Calculations on BaV10S16 [P-1, No. 2] with DFT (r2SCAN) yield an elastic stiffness constant C11 of 126 GPa, an elastic stiffness constant C12 of 29.0 GPa, an elastic stiffness constant C13 of 38.5 GPa, an elastic stiffness constant C22 of 112 GPa, an elastic stiffness constant C23 of 40.4 GPa and an elastic stiffness constant C33 of 113 GPa.
Calculations on PbBi2O4 [Cmcm, No. 63] with hybrid DFT (HSE06) yield a calculated energy gap of 2.00 eV.
Calculations on electrons in Li2IrGa [F-43m] with HSE06+SOC yield a Seebeck coefficient at 600 K and a carrier concentration of 1e+18 cm⁻³ of -7 μV K⁻¹, a Seebeck coefficient at 600 K and a carrier concentration of 1e+19 cm⁻³ of -7 μV K⁻¹, a Seebeck coefficient at 600 K and a carrier concentration of 1e+20 cm⁻³ of -7 μV K⁻¹ and a Seebeck coefficient at 600 K and a carrier concentration of 1e+21 cm⁻³ of -6 μV K⁻¹.
With DFT (PBEsol), we obtain for Ag2Au [I4/mmm, No. 139] (+2% biaxial strain in the (001) plane) a lowest optical phonon frequency at Γ (imaginary shown as negative) of 91.86 cm^-1.